Computed values

Q: What does r²SCANh give for tetragonal Ag₂MgGeS₄ [#121]?
A: The cell volume (16 atoms) is 357.8 Å³ and the volume per atom is 22.36 Å³.

Task: estimate the EAM (force field) result for cubic Ti [#225].
Answer: cell volume 71.39 Å³ and number of atoms in the cell 4

Q: What does MACE-MPA-0 (machine-learned potential) give for orthorhombic SnTiZr₂O₈ [#21]?
A: The cell volume is 336.3 Å³ and the number of atoms in the cell is 24.

Q: What does GGA-PBEsol give for Nb6O3Si2C [C2]?
A: The cell volume (Z = 2) is 305.7 Å³.

Q: What does r²SCAN-L give for B2 MgSc [Pm-3m]?
A: The cell volume (2 atoms) is 45.57 Å³.

Q: What does r²SCAN+U give for orthorhombic CrScO₃ [#62]?
A: The cell volume (Z = 4) is 199.4 Å³.

Q: What does r²SCAN+D3(BJ) give for tetragonal PbSrH₄ [#129]?
A: The cell volume is 174.9 Å³ and the number of atoms in the cell is 12.

Q: What does r²SCAN give for monoclinic Ta₈Ag₂O₂₁ [#12]?
A: The cell volume is 703.1 Å³ and the number of formula units Z is 2.

Q: What does GGA-PBE give for monoclinic VTaSe₅ [#6]?
A: The cell volume (Z = 1) is 188.5 Å³.

Q: What does SevenNet-0 (machine-learned potential) give for orthorhombic Au₃Pd₃V₂ [#69]?
A: The cell volume (Z = 4) is 513.6 Å³ and the volume per atom is 16.05 Å³.

Task: estimate the HSE12s result for SrLaPt2Sb2 [P-3m1].
Answer: cell volume 157.6 Å³, number of atoms in the cell 6 and volume per atom 26.26 Å³

Q: What does SevenNet-0 (machine-learned potential) give for rhombohedral HgZn₃Te₄ [#160]?
A: The cell volume (hexagonal axes) is 748.1 Å³ and the number of atoms in the cell is 24.